## Sc₂PtAl₃ in P6₃/mmc
r²SCAN results
ρλ along the worst axis: 31.4 ×10⁻¹⁶ Ω m²
transport spin polarization Pt: 50 %

## La₄Ga₃Si₃ClF in R3m
r2SCAN+rVV10 results
total magnetic moment per atom: 0.0 μB per atom